Calculated properties

Formula & Symmetry & Functional & Result \\
\hline
Zn2ScAlSeS4 & R3m & optB86b-vdW & volume of the unit cell (hexagonal axes, 27 atoms) 559.7 Å³ \\
BaTiSb2 & I4/mmm & SevenNet-l3i5 (machine-learned potential) & unit cell volume (Z = 4) 500.8 Å³ \\
Ag2 Cu1 Sn1 & Pmmn, No. 59 & DFT (r2SCAN) & unit cell volume (Z = 2) 138.5 Å³ \\
zinc-blende gallium mononitride & F$\bar{4}$3m, No. 216 & DFT (PBEsol) & volume of the conventional unit cell 90.90 Å³; number of formula units Z 4 \\
NbW3S7Se & P3m1 & r2SCAN+D3(BJ) & unit cell volume (12 atoms) 223.0 Å³ \\
C4 Nb3 Sc1 & Cmmm, No. 65 & DFT (r2SCAN) & unit cell volume (Z = 2) 183.0 Å³; volume per atom 11.44 Å³ \\
Zr6C & P-31m & HSE12s & unit cell volume (7 atoms) 148.9 Å³ \\
Al5P2As2Sb & I-4m2 & PET-OMAD-S (machine-learned potential) & volume of the conventional unit cell 459.4 Å³; number of formula units Z 2 \\
As1 B6 N5 & Cm, No. 8 & PBE+D3 & cell volume V (24 atoms) 283.8 Å³ \\
InSe & C2/m & PET-MAD-S 1.6+D3(BJ) (machine-learned potential) & volume of the unit cell 235.6 Å³; number of atoms in the cell 8 \\
Hf3 La1 N4 & P6$_3$/mmc, No. 194 & DFT (r2SCAN) & volume of the unit cell (Z = 2) 206.9 Å³; volume per atom 12.93 Å³ \\
Dy1 Ge1 Pd5 & P4/mmm, No. 123 & DFT (r2SCAN) & unit cell volume 117.0 Å³; number of atoms in the cell 7 \\
As1 Cs8 I4 Mg4 Sb3 & P1, No. 1 & PET-OMAD-S (machine-learned potential) & unit cell volume 891.8 Å³; number of formula units Z 1 \\
ordered GaSe$_{0.5}$S$_{0.5}$ & P$\bar{3}$m1, No. 164 & rev-vdW-DF2 & cell volume (8 atoms) 188.0 Å³ \\
Al1 As2 B2 P1 & Imm2, No. 44 & DFT (PBEsol) & cell volume V (Z = 2) 187.3 Å³ \\
In1 N5 Si1 Zr2 & C2/c, No. 15 & DFT (r2SCAN) & cell volume V 891.4 Å³; number of formula units Z 8 \\